First-principles data

olivine GeMn₂O₄ was studied in r²SCAN, where its largest altermagnetic splitting equals 0.13 eV, its mean altermagnetic splitting equals 0.016 eV and its lead of the best altermagnetic order over the best other equals 2.3 meV per magnetic atom.